Computed values

Crystal; Space group; System; Method; Result
GaRbS2; C2/c; -; r2SCAN+rVV10; "number of electrons in occupied 4p states per Rb atom 6.0; rubidium 4p band centre (filled states only, valence band top at zero) -9.97 eV; number of electrons in occupied 4s states per Ga atom 0.9; gallium 4s band centre (filled states only, valence band top at zero) -7.05 eV; number of electrons in occupied 4p states per Ga atom 1.7; number of electrons in occupied 3p states per S atom 4.8"
InAgTeSe(11-1) surface; Cc; Se-terminated, with In beneath, from the bulk band edges; r2SCAN+rVV10; surface electron affinity (EA) 5.00 eV
AlBN2; P-4m2; -; DFT-PBEsol; "lowest zone-centre optic mode frequency (negative when imaginary) 423.3 cm^-1; orientation-averaged phonon thermal conductivity at 300 K 113.8 W/(m K); lattice thermal conductivity perpendicular to the c axis at 300 K 121.0 W/(m K); isotopically pure lattice thermal conductivity κ_pure at 300 K, averaged over x, y and z 116.5 W/(m K)"
AlPt2ScBa; I-4m2; -; DFT-r2SCAN; "reflectance at a wavelength of 450 nm 35 %; reflectance at a wavelength of 550 nm 49 %; reflectance at a wavelength of 633 nm 55 %; reflectance at a wavelength of 650 nm 54 %"
double perovskite Ca2FeWO6; P21/c; neutral O vacancy, site 4e at 0.37 0.22 0.05, O-rich; r2SCAN+U; ΔEf 5.81 eV
Ga3NiHf2; Cm; -; DFT-r2SCAN; "calculated density 10.73 g/cm3; energy relative to competing phases 27 meV/atom; energy of cohesion 4.88 eV per atom; density of states at the Fermi energy 0.40 per eV per atom"
ZnRh2Ru; P4/mmm; -; DFT-r2SCAN; "principal component of the electric field gradient at the ruthenium site -3.77 ×10²¹ V/m²; Ru quadrupolar asymmetry parameter ηQ 0.00; Ru quadrupolar coupling magnitude 42.0 MHz; position of the highest-frequency peak in the ruthenium NQR spectrum 12.6 MHz; principal component of the electric field gradient at the rhodium site 3.07 ×10²¹ V/m²; Rh quadrupolar asymmetry parameter ηQ 0.00"
KCu(HSeO3)2Cl; P2/c; -; DFT-r2SCAN; magnetic moment per atom 0.00 Bohr magnetons per atom